Within DD-r2SCANH with spin-orbit coupling, Cs₂ScRe(CN)₆ [Fm-3m, No. 225] is found to have an Eg^dir − Eg (DD-r2SCANH) of 0.22 eV.
ZnAl₄As₄Se [R3m, No. 160] was studied in DD-r2SCANH with spin-orbit coupling, where its Eg^dir − Eg (DD-r2SCANH) equals 0.43 eV.
Within DD-r2SCANH with spin-orbit coupling, chalcopyrite BeGeP₂ is found to have an Eg^dir − Eg (DD-r2SCANH) of 0.38 eV.
Within DD-r2SCANH with spin-orbit coupling, Mg₂GeO₄ [Fd-3m, No. 227] is found to have an Eg^dir − Eg (DD-r2SCANH) of 0.00 eV.
Within DD-r2SCANH with spin-orbit coupling, Zn₂Te₃O₈ [C2/c, No. 15] is found to have an Eg^dir − Eg (DD-r2SCANH) of 0.00 eV.
La2AgPO2 [P3m1] was studied in DD-r2SCANH with spin-orbit coupling, where its Eg^dir − Eg (DD-r2SCANH) equals 0.03 eV.